Simulation summary

## Pa-3 CoS2(100) on Cmc21 Ca3Ti2O7(100)
r²SCAN+rVV10 results
shortest interatomic distance across the interface: 2.89 Å
dipole potential step across the interface: 0.58 eV

## BaMoO3(SeO3) (#14), Cl(O), site 4e at 0.49 0.15 0.33
r²SCAN with HSE06 band edges results
remark: further charges may be stable
photoluminescence linewidth at 300 K for recombination of a valence-band hole with the defect in charge state -1: 0.58 eV

## Fe3As2O8 (#2)
HSE06 results
unit-cell parameter a: 5.205 Å
unit-cell edge length b: 5.409 Å
lattice parameter c: 6.777 Å
mass density: 4.423 g/cm^3
avg. NN distance r_NN: 1.750 Å
shortest As–neighbor distance in the first coordination shell: 1.666 Å

## Au2Ge3 (#194)
r²SCAN results
Fermi-level DOS projected onto Au 5d orbitals (per eV per Au atom): 0.12
Fermi-level DOS projected onto Ge 4s orbitals (per eV per Ge atom): 0.088
Fermi-level DOS projected onto Ge 4p orbitals (per eV per Ge atom): 0.38

## Sr2SnTe3 (Immm)
r²SCAN+rVV10 shifted to the HSE06 gap results
long-wavelength index of refraction: 3.09
ε_inf: 9.53
birefringence in the long-wavelength limit: 0.616
optical anisotropy Δn (589 nm): 1.115
direct absorption edge (α = 1 μm⁻¹): 1.67 eV

## CsBa5Ta4Nb2O18 (#47)
r²SCAN results
width of the transparency window above the lowest plasmon: 2.82 eV
bandwidth of hyperbolic dispersion: 0.00 eV
chroma in the L*a*b* color space: 73
L*: 41
a* value: 68
b* (yellowness/blueness): 26

## MgAl2O4(100) [Fd-3m] on ZrO2(001) [P42/nmc]
r²SCAN+rVV10 results
shortest interatomic distance across the interface: 1.81 Å

## C4H5N3 (#36)
r²SCAN+rVV10 results
E_hull: 293 meV per atom
cohesive energy: 4.67 eV atom⁻¹
mass density: 1.42 g/cm^3

## Nb2Au (P4/nmm), (100) surface, 10.1 Å film
r²SCAN results
γ_surf: 2.2 J m⁻²

## MgPt7Ge2 (#139)
r²SCAN results
Ge quadrupolar coupling magnitude: 5.34 MHz
highest pure quadrupole resonance frequency of germanium: 0.889 MHz

## C7H8MnO7 (#154)
r²SCAN+rVV10 results
elastic tensor component C11: 59.1 GPa
elastic tensor component C12: 31.0 GPa
elastic tensor component C13: 18.1 GPa
elastic tensor component C33: 41.7 GPa
elastic tensor component C44: 6.5 GPa
elastic tensor component C14: 0.3 GPa

## MnNiZn2 (Fm-3m)
r²SCAN results
interband imaginary permittivity ε″ at 3 eV: 12
interband imaginary permittivity ε″ at 5 eV: 5.3